Computed values

formula & symmetry & functional & result \\
\hline
rhombohedral MgCdZn$_{3}$S$_{5}$ (magnesium cadmium zinc sulfide) & R3m & MACE-MPA-0 (machine-learned potential) & cell volume V (hexagonal axes, 30 atoms) 658.7 Å³; volume per atom 21.96 Å³ \\
rutile GeO2 & P42/mnm & HSE06 & unit cell volume 55.63 Å³; number of atoms in the cell 6; volume per atom 9.271 Å³ \\
orthorhombic I$_{2}$OPb$_{2}$ & Ibam & r2SCAN+rVV10 & volume of the conventional unit cell 633.8 Å³; number of atoms in the cell 20; volume per atom 31.69 Å³ \\
tetragonal ScRuCo$_{2}$C (scandium ruthenium cobalt carbide) & P4/mmm & r²SCAN & cell volume V (Z = 1) 59.47 Å³ \\
orthorhombic MgHg$_{2}$ZnTe$_{4}$ (magnesium mercury zinc telluride) & Pmm2 & r²SCAN & cell volume V 265.7 Å³; number of formula units Z 1 \\
tetragonal ordered Mo$_{0.75}$W$_{0.25}$O$_{3}$ & P4 & MACE-MPA-0 (machine-learned potential) & unit cell volume 231.8 Å³; number of atoms in the cell 16 \\
Al2NP & R3m & PBEsol & conventional cell volume (hexagonal axes) 179.3 Å³; number of formula units Z 3; volume per atom 14.94 Å³ \\
tetragonal CuHfPSi & P4/nmm & r2SCAN+rVV10 & unit-cell volume (Z = 2) 118.1 Å³; volume per atom 14.77 Å³ \\
tetragonal Ti$_{3}$Mo intermetallic & I4/mmm & PET-MAD-S 1.6 (machine-learned potential) & unit-cell volume (Z = 2) 132.3 Å³ \\
monoclinic Ba$_{4}$O$_{7}$SW$_{2}$ & C2/m & PBEsol & unit-cell volume (Z = 2) 460.5 Å³ \\
rhombohedral ordered Ge$_{0.2}$Si$_{0.8}$ & R-3m & PBE & unit cell volume (hexagonal axes) 630.1 Å³; number of atoms in the cell 30 \\
monoclinic In$_{3}$Mo$_{12}$RbS$_{7}$Se$_{5}$ & Pm & r2SCAN+rVV10 & volume of the unit cell (Z = 1) 597.8 Å³; volume per atom 21.35 Å³ \\
tetragonal RuIr$_{2}$Si$_{6}$ (ruthenium iridium silicide) & I4/mmm & PET-OMat-S (machine-learned potential) & conventional cell volume (Z = 2) 280.7 Å³ \\
WO3 & Pm-3m & r²SCAN & unit cell volume 54.85 Å³; number of atoms in the cell 4 \\
2H-NbSe$_{2}$ & - & r2SCAN+rVV10 & unit cell volume (6 atoms) 134.0 Å³; volume per atom 22.33 Å³ \\
monoclinic AgBiO$_{2}$ (silver bismuth oxide) & P2$_{1}$/m & vdW-DF3-opt2 & cell volume V (Z = 2) 143.0 Å³; volume per atom 17.87 Å³ \\
rhombohedral TiSe$_{2}$ (titanium selenide) & R-3m & r2SCAN+rVV10 & volume of the unit cell (hexagonal axes) 403.5 Å³; number of formula units Z 6; volume per atom 22.42 Å³ \\
tetragonal TiGaAlGe (titanium gallium aluminum germanide) & I-4m2 & r²SCAN & conventional cell volume (8 atoms) 123.1 Å³ \\
orthorhombic ScTaZnAs (scandium tantalum zinc arsenide) & Pmmn & r²SCAN & unit cell volume (8 atoms) 149.3 Å³ \\
In2GaAs2Sb & C2/m & PBEsol & unit cell volume 273.6 Å³; number of formula units Z 2; volume per atom 22.80 Å³ \\
rhombohedral Ti$_{3}$Se (titanium selenide) & R-3c & r²SCAN & unit cell volume (hexagonal axes) 448.2 Å³; number of formula units Z 6 \\
trigonal CdS$_{2}$SeZn$_{2}$ & P3m1 & PET-OMat-S+D3(BJ) (machine-learned potential) & unit cell volume (6 atoms) 133.6 Å³ \\
monoclinic O$_{10}$Y$_{6}$ & C2/m & r²SCAN & volume of the conventional unit cell (32 atoms) 425.6 Å³ \\
tetragonal La$_{2}$MnHfO$_{6}$ (lanthanum manganese hafnium oxide) & P4/mmm & PBEsol & unit-cell volume 126.2 Å³; number of atoms in the cell 10; volume per atom 12.62 Å³ \\
rhombohedral CdZn$_{2}$As$_{2}$ (cadmium zinc arsenide) & R-3m & rVV10 & unit-cell volume (hexagonal axes, Z = 3) 333.5 Å³ \\
orthorhombic TaWN$_{2}$ (tantalum tungsten nitride) & Imm2 & r2SCAN+SOC & unit cell volume 167.3 Å³; number of formula units Z 4 \\
orthorhombic HInS$_{2}$ & Pmn2$_{1}$ & r²SCAN & unit cell volume (Z = 2) 147.5 Å³ \\
rhombohedral Sr$_{2}$CoRh intermetallic & R3m & PBEsol & cell volume V (hexagonal axes, 12 atoms) 352.7 Å³ \\
trigonal Pr$_{2}$S$_{2}$Se & P-3m1 & HSE06 & unit cell volume 137.1 Å³; number of atoms in the cell 5; volume per atom 27.41 Å³ \\
YPdInO4 & I4mm & PBE & volume of the unit cell (Z = 2) 180.4 Å³; volume per atom 12.88 Å³ \\
c-AsB & - & LDA & cell volume 107.1 Å³; number of formula units Z 4 \\
monoclinic La$_{2}$Lu$_{2}$S$_{4}$SeTe & C2 & r2SCAN+D4+SOC & unit cell volume 608.9 Å³; number of atoms in the cell 20 \\